Simulation summary

Crystal  Space group  Functional  Remark  Magnetic moment per formula unit [μB]
BaRuFeSe6  P312  DFT-LDA  another spin order may be lower  1.39
FeAuNi  I4mm  SCAN  another spin order may be lower  3.83